MoSSe [P-6m2] was studied in DFT-LDA, where its unit cell volume equals 109.1 Å³ and its number of atoms in the cell equals 6.

Within r2SCAN meta-GGA, Na3YbF6 [P21/c] is found to have a unit cell volume of 274.8 Å³ and a number of atoms in the cell of 20.

Within r2SCAN+D3(BJ), Ga2NP [P-6m2] is found to have a unit cell volume (Z = 1) of 79.79 Å³.

Within HSE06 hybrid DFT, Li3MnSiO4(O2) [P21/m] is found to have a unit cell volume (Z = 2) of 210.1 Å³ and a volume per atom of 9.550 Å³.

Within r2SCAN meta-GGA, Cr2Co4P3 [Pm] is found to have a unit cell volume of 100.8 Å³ and a number of atoms in the cell of 9.

CrFe2Al [Fm-3m] was studied in PET-OMat-S (machine-learned potential), where its unit cell volume (16 atoms) equals 181.3 Å³.

LiGdCuTe4 [P4/nmm] was studied in r2SCAN meta-GGA, where its unit cell volume equals 378.4 Å³, its number of formula units Z equals 2 and its volume per atom equals 27.03 Å³.

Within HSE06 hybrid DFT, ZrPdNiSi2 [I-4m2] is found to have a unit cell volume (10 atoms) of 146.3 Å³.

Within GFN1-xTB (tight binding), ordered Ge0.75Si0.25 [P3m1] is found to have a unit cell volume of 189.9 Å³, a number of atoms in the cell of 8 and a volume per atom of 23.73 Å³.

Within AM05, Zn5CdSnO8 [Immm] is found to have a unit cell volume (Z = 2) of 336.4 Å³ and a volume per atom of 11.21 Å³.

Within r2SCAN+rVV10, C10H7Cu3I2N2S [C2/m] is found to have a unit cell volume (100 atoms) of 1306 Å³.

HfTi3Ge4 [Pmmm] was studied in r2SCAN meta-GGA, where its unit cell volume equals 133.9 Å³ and its number of formula units Z equals 1.

CuCl2 [Pnnm] was studied in r2SCAN+rVV10, where its unit cell volume equals 126.1 Å³ and its number of formula units Z equals 2.

Within DFT (PBE), LiCeAlGe2 [P3m1] is found to have a unit cell volume (5 atoms) of 108.3 Å³ and a volume per atom of 21.66 Å³.

Within r2SCAN meta-GGA, LaCuAlGa2 [Fmm2] is found to have a unit cell volume (20 atoms) of 384.7 Å³.

Within r2SCAN meta-GGA, Lu2(O2)F4 [P-1] is found to have a unit cell volume of 108.8 Å³, a number of atoms in the cell of 8 and a volume per atom of 13.60 Å³.

Y3CoGa3 [C2/m] was studied in r2SCAN meta-GGA, where its unit cell volume (Z = 4) equals 604.5 Å³.

LiTiPO [Pmma] was studied in r2SCAN meta-GGA, where its unit cell volume (Z = 2) equals 116.9 Å³ and its volume per atom equals 14.61 Å³.

CaAgPb2 [P4/nmm] was studied in r2SCAN meta-GGA, where its unit cell volume equals 212.7 Å³, its number of formula units Z equals 2 and its volume per atom equals 26.58 Å³.

NiRhO2 [R-3m] was studied in r2SCAN+U, where its unit cell volume (hexagonal axes, Z = 3) equals 128.6 Å³ and its volume per atom equals 10.72 Å³.

Within r2SCAN meta-GGA, HfZrO4 [Cmmm] is found to have a unit cell volume (12 atoms) of 151.7 Å³.

Within r2SCAN meta-GGA, AlNi [R-3m] is found to have a unit cell volume (hexagonal axes, Z = 3) of 73.22 Å³ and a volume per atom of 12.20 Å³.

Within rMS-RPBEl, TaRhCuNi3 [R3m] is found to have a unit cell volume (hexagonal axes, 18 atoms) of 217.6 Å³.

Na3As-type Li3P was studied in DFT (PBE), where its unit cell volume equals 118.4 Å³ and its number of atoms in the cell equals 8.

C7H11NNiO8 [P-1] was studied in r2SCAN+U+rVV10, where its unit cell volume (56 atoms) equals 496.7 Å³ and its volume per atom equals 8.870 Å³.

chalcopyrite BeSiN2 was studied in DFT (PBE), where its unit cell volume (16 atoms) equals 136.8 Å³.

SrPdSn3 [Fmm2] was studied in HSE06 hybrid DFT, where its unit cell volume equals 524.8 Å³ and its number of formula units Z equals 4.

Within r2SCAN+rVV10, Zn2SnGeN4 [Pc] is found to have a unit cell volume (16 atoms) of 197.1 Å³.

Zr5Pb3O [P63/mcm] was studied in DFT (PBEsol), where its unit cell volume (18 atoms) equals 359.5 Å³ and its volume per atom equals 19.97 Å³.

Within HSE06+D3, LuSbI6 [C2] is found to have a unit cell volume (16 atoms) of 702.9 Å³ and a volume per atom of 43.93 Å³.

CdZn2O3 [P63mc] was studied in r2SCAN meta-GGA, where its unit cell volume equals 158.0 Å³ and its number of atoms in the cell equals 12.

Pd3Ge [I4/mcm] was studied in MS1, where its unit cell volume (Z = 4) equals 232.9 Å³ and its volume per atom equals 14.56 Å³.